DFT results

r2SCAN predicts that orthorhombic MgSc3O [#63] has a Sc 3d projected DOS at the Fermi level (states/eV per Sc atom) of 0.92 and an O 2p projected DOS at the Fermi level (states/eV per O atom) of 0.021.

r2SCAN predicts that orthorhombic Co3Zr2 [#64] has a Zr 4d projected DOS at the Fermi level (states/eV per Zr atom) of 0.65 and a Co 3d projected DOS at the Fermi level (states/eV per Co atom) of 0.60.

r2SCAN predicts that monoclinic Bi2Sn2Au2Pt [#12] has a Pt 5d projected DOS at the Fermi level (states/eV per Pt atom) of 0.20, an Au 5d projected DOS at the Fermi level (states/eV per Au atom) of 0.085, a Sn 5s projected DOS at the Fermi level (states/eV per Sn atom) of 0.073, a Sn 5p projected DOS at the Fermi level (states/eV per Sn atom) of 0.39, a Bi 6s projected DOS at the Fermi level (states/eV per Bi atom) of 0.031 and a Bi 6p projected DOS at the Fermi level (states/eV per Bi atom) of 0.39.

r2SCAN predicts that triclinic Ir2Ni5W2 [#2] has a W 5d projected DOS at the Fermi level (states/eV per W atom) of 0.65, a Ni 3d projected DOS at the Fermi level (states/eV per Ni atom) of 0.78 and an Ir 5d projected DOS at the Fermi level (states/eV per Ir atom) of 0.67.

r2SCAN predicts that cubic Fe4WSc [#216] has a Sc 3d projected DOS at the Fermi level (states/eV per Sc atom) of 0.46, a W 5d projected DOS at the Fermi level (states/eV per W atom) of 1.52 and a Fe 3d projected DOS at the Fermi level (states/eV per Fe atom) of 0.54.

r2SCAN gives hexagonal Ru12Mg2P7 [#174] a Ru 4d projected DOS at the Fermi level (states/eV per Ru atom) of 0.57 and a P 3p projected DOS at the Fermi level (states/eV per P atom) of 0.081.

r2SCAN predicts that rhombohedral Y8GeSe3S3 [#166] has an Y 4d projected DOS at the Fermi level (states/eV per Y atom) of 0.58, a Ge 4s projected DOS at the Fermi level (states/eV per Ge atom) of 0.002, a Ge 4p projected DOS at the Fermi level (states/eV per Ge atom) of 0.058, a Se 4p projected DOS at the Fermi level (states/eV per Se atom) of 0.061 and a S 3p projected DOS at the Fermi level (states/eV per S atom) of 0.047.

r2SCAN predicts that ScIrAl [P-62m] has a Sc 3d projected DOS at the Fermi level (states/eV per Sc atom) of 0.79, an Ir 5d projected DOS at the Fermi level (states/eV per Ir atom) of 0.35 and an Al 3p projected DOS at the Fermi level (states/eV per Al atom) of 0.49.

r2SCAN gives monoclinic RhNi3Si4 [#6] a Ni 3d projected DOS at the Fermi level (states/eV per Ni atom) of 0.26, a Rh 4d projected DOS at the Fermi level (states/eV per Rh atom) of 0.25 and a Si 3p projected DOS at the Fermi level (states/eV per Si atom) of 0.16.

r2SCAN gives tetragonal AlZn8 [#139] a Zn 3d projected DOS at the Fermi level (states/eV per Zn atom) of 0.009 and an Al 3p projected DOS at the Fermi level (states/eV per Al atom) of 0.33.

r2SCAN predicts that orthorhombic Ir4ZrSi2 [#62] has a Zr 4d projected DOS at the Fermi level (states/eV per Zr atom) of 0.62, an Ir 5d projected DOS at the Fermi level (states/eV per Ir atom) of 0.49 and a Si 3p projected DOS at the Fermi level (states/eV per Si atom) of 0.18.

r2SCAN+rVV10 predicts that rhombohedral SbAsP2 [#160] has a Sb 5s projected DOS at the Fermi level (states/eV per Sb atom) of 0.014, a Sb 5p projected DOS at the Fermi level (states/eV per Sb atom) of 0.13, an As 4s projected DOS at the Fermi level (states/eV per As atom) of 0.016, an As 4p projected DOS at the Fermi level (states/eV per As atom) of 0.14 and a P 3p projected DOS at the Fermi level (states/eV per P atom) of 0.078.

r2SCAN gives hexagonal Ti5Ge3C [#193] a Ti 3d projected DOS at the Fermi level (states/eV per Ti atom) of 1.00, a Ge 4s projected DOS at the Fermi level (states/eV per Ge atom) of 0.004, a Ge 4p projected DOS at the Fermi level (states/eV per Ge atom) of 0.11 and a C 2p projected DOS at the Fermi level (states/eV per C atom) of 0.12.

r2SCAN predicts that hexagonal AlMgLa [#186] has a La 5d projected DOS at the Fermi level (states/eV per La atom) of 0.28, a La 4f projected DOS at the Fermi level (states/eV per La atom) of 0.018 and an Al 3p projected DOS at the Fermi level (states/eV per Al atom) of 0.21.

r2SCAN gives TiNi14Sn [P4/mmm] a Ti 3d projected DOS at the Fermi level (states/eV per Ti atom) of 0.46, a Ni 3d projected DOS at the Fermi level (states/eV per Ni atom) of 1.15, a Sn 5s projected DOS at the Fermi level (states/eV per Sn atom) of 0.028 and a Sn 5p projected DOS at the Fermi level (states/eV per Sn atom) of 0.30.

r2SCAN gives orthorhombic Al2ScY2 [#71] an Y 4d projected DOS at the Fermi level (states/eV per Y atom) of 0.66, a Sc 3d projected DOS at the Fermi level (states/eV per Sc atom) of 0.65 and an Al 3p projected DOS at the Fermi level (states/eV per Al atom) of 0.28.